At the MS-B86bl level, MoNiGa (P-62m) (on the lattice of TaNiGa) shows a density of states within about 0.2 eV of the Fermi level of 1.210 states/eV per atom.

At the r²SCAN+SOC level, SrAg5 (P6/mmm) (keeping the SrMg5 lattice) shows a density of states within about 0.2 eV of the Fermi level of 0.392 states/eV per atom.

According to r²SCAN, Ti2Mo2Ru (I4/mmm) has a density of states within about 0.2 eV of the Fermi level of 0.476 states/eV per atom.

According to LDA, Ga2B2As3Sb (P3m1) ((10-10) in-plane biaxial strain of -2%) has a density of states within about 0.2 eV of the Fermi level of 0.150 states/eV per atom.

At the r²SCAN level, Ca2ScAg3 (P4/mmm) shows a density of states within about 0.2 eV of the Fermi level of 0.712 states/eV per atom, a Drude plasma energy (mean over directions) of 4.967 eV, a Drude plasma energy (in the basal plane) of 5.327 eV, a Drude plasma energy (along c) of 4.155 eV, a resistivity times mean free path, ρλ (mean over directions) of 11.84 10⁻¹⁶ Ω m² and a resistivity times mean free path, ρλ (in the basal plane) of 10.70 10⁻¹⁶ Ω m².

At the HSE06 level, Ti6In2N (P-3m1) (P = 1.5 GPa) shows a density of states within about 0.2 eV of the Fermi level of 0.811 states/eV per atom.

At the BEEF-vdW level, Au3Ag2In (P-6m2) shows a density of states within about 0.2 eV of the Fermi level of 0.292 states/eV per atom.

At the HSE06 level, Ag7Cu3 (C2/m) (P = 12 GPa) shows a density of states within about 0.2 eV of the Fermi level of 0.216 states/eV per atom.

At the LDA level, Hf3S4Te2 (C2/m) ((100) in-plane biaxial strain of -2%) shows a density of states within about 0.2 eV of the Fermi level of 0.152 states/eV per atom.

At the LDA level, LaNiCu2 (R-3m) shows a density of states within about 0.2 eV of the Fermi level of 0.868 states/eV per atom and a mean Fermi velocity of 2.862 10⁵ m/s.

According to GGA-PBEsol, the (110) face of Nb2VAu (P4/mmm) (thickness t = 4.6 Å) has a density of states within about 0.2 eV of the Fermi level of 0.934 states/eV per atom.

At the GGA-PBEsol level, BaNiGe2 (Cmcm) shows a density of states within about 0.2 eV of the Fermi level of 0.635 states/eV per atom, a shear modulus (Hill average) of 37.31 GPa, a Young's modulus (Hill average) of 95.59 GPa, a Poisson's ratio (Hill average) of 0.281, a longitudinal speed of sound in a polycrystal of 4.260 km/s and a transverse speed of sound in a polycrystal of 2.351 km/s.

At the r²SCAN level, Y2Au3Si (Pmm2) (+1.5% biaxial strain in the (100) plane, other dimensions held) shows a density of states within about 0.2 eV of the Fermi level of 0.421 states/eV per atom and a mean in-plane stress, positive in tension of 4.497 GPa.

At the r²SCAN level, Mn4C (Pm-3m) (keeping the Mn4N lattice) shows a density of states within about 0.2 eV of the Fermi level of 1.032 states/eV per atom, a spin polarisation near the Fermi level of -19.27 %, an elastic constant C44 of 47.61 GPa and a largest spin moment on one atom of 4.068 μB.

According to r²SCAN, CaNiSi2 (R3m) has a density of states within about 0.2 eV of the Fermi level of 0.307 states/eV per atom, a mean Fermi velocity of 5.289 10⁵ m/s, a Drude plasma energy (mean over directions) of 3.993 eV, a Drude plasma energy (in the basal plane) of 4.438 eV, a Drude plasma energy (along c) of 2.905 eV and a resistivity times mean free path, ρλ (mean over directions) of 21.05 10⁻¹⁶ Ω m².

At the MS2 level, Hf2InGa (P4/mmm) shows a density of states within about 0.2 eV of the Fermi level of 0.650 states/eV per atom.

At the HSE12+SOC level, BaSrCuZn (R3m) shows a density of states within about 0.2 eV of the Fermi level of 0.642 states/eV per atom.

According to HISS, MnCoPd2Ni2 (P2/m) (+1.5% uniaxial strain along [010]) (remark: doubtful: it relaxed to a cell whose proportions differ from the given one's by over 8%) has a density of states within about 0.2 eV of the Fermi level of 0.207 states/eV per atom, a spin polarisation near the Fermi level of -8.15 %, a largest spin moment on one atom of 4.286 μB, an energy relative to the unstrained cell of -52.15 meV/atom and a uniaxial stress, positive in tension of 2.318 GPa.

According to OFR2, Nb4Mo3Ru (Pmmm) has a density of states within about 0.2 eV of the Fermi level of 0.582 states/eV per atom.

According to GGA-PBEsol, ZrAu2Ga (Fm-3m) has a density of states within about 0.2 eV of the Fermi level of 0.356 states/eV per atom, an elastic constant C11 of 142.3 GPa, an elastic constant C12 of 145.9 GPa, an elastic constant C44 of 31.56 GPa, a Drude plasma energy (mean over directions) of 5.555 eV and a resistivity times mean free path, ρλ (mean over directions) of 12.89 10⁻¹⁶ Ω m².

At the r²SCAN level, TiNiCo4 (F-43m) (remark: doubtful) shows a density of states within about 0.2 eV of the Fermi level of 1.115 states/eV per atom, a spin polarisation near the Fermi level of -63.23 % and a largest spin moment on one atom of 1.798 μB.

At the GGA-PBEsol level, YCu2In (Fm-3m) (keeping the HfCu2In lattice) shows a density of states within about 0.2 eV of the Fermi level of 0.302 states/eV per atom, a mean Fermi velocity of 6.931 10⁵ m/s, a Drude plasma energy (mean over directions) of 5.037 eV and a resistivity times mean free path, ρλ (mean over directions) of 14.06 10⁻¹⁶ Ω m².

According to GGA-PBEsol, Ti2Al (P-62m) has a density of states within about 0.2 eV of the Fermi level of 0.711 states/eV per atom, a Drude plasma energy (mean over directions) of 2.471 eV, a Drude plasma energy (in the basal plane) of 2.585 eV, a Drude plasma energy (along c) of 2.224 eV, a resistivity times mean free path, ρλ (mean over directions) of 21.27 10⁻¹⁶ Ω m² and a resistivity times mean free path, ρλ (in the basal plane) of 21.69 10⁻¹⁶ Ω m².

At the HSE06 level, Cu2GeSTe2 (Imm2) (uniaxial ε_[001] = +3%, ε_⊥ = 0) shows a density of states within about 0.2 eV of the Fermi level of 0.131 states/eV per atom, an energy relative to the unstrained cell of 4.976 meV/atom and a uniaxial stress, positive in tension of 2.190 GPa.